{"compound": "orthorhombic KCdCl3 (potassium cadmium trichloride)", "space_group": "Pnma, No. 62", "method": "r²SCAN+rVV10", "volume of the conventional unit cell [Å³]": 501.0, "number of formula units Z": 4}
{"compound": "tetragonal Ga3IrNi2", "space_group": "P4/mmm, No. 123", "method": "r2SCAN meta-GGA", "volume of the conventional unit cell [Å³]": 75.48, "number of formula units Z": 1}
{"compound": "B2 PtZr", "method": "r²SCAN+rVV10", "volume of the conventional unit cell [Å³]": 36.98, "number of formula units Z": 1}
{"compound": "tetragonal GaIr2LaGe", "space_group": "P4/nmm, No. 129", "method": "r2SCAN meta-GGA", "volume of the conventional unit cell [Å³]": 187.4, "number of formula units Z": 2}
{"compound": "triclinic C11H6ClO3P", "space_group": "P-1, No. 2", "method": "PET-MAD-S 1.6+D3(BJ) (machine-learned potential)", "volume of the conventional unit cell (44 atoms) [Å³]": 492.9}
{"compound": "GaCsS2-mC16", "method": "DFT (PBE)", "volume of the conventional unit cell (16 atoms) [Å³]": 531.7, "volume per atom [Å³]": 33.23}
{"compound": "monoclinic Fe2MnLi3O6", "space_group": "C2/m, No. 12", "method": "r²SCAN+U", "volume of the conventional unit cell [Å³]": 219.1, "number of formula units Z": 2}
{"compound": "rhombohedral Al2B3P4Sb", "space_group": "R3m, No. 160", "method": "DFT (PBEsol)", "volume of the conventional unit cell (hexagonal axes) [Å³]": 487.2, "number of formula units Z": 3}